{"formula": "CaZrHg6", "sg": "Fm-3m", "xc": "r²SCAN", "mass density [g/cc]": 12.19, "energy of cohesion [eV atom⁻¹]": 1.57, "electronic DOS g(EF) [per eV per atom]": 0.674}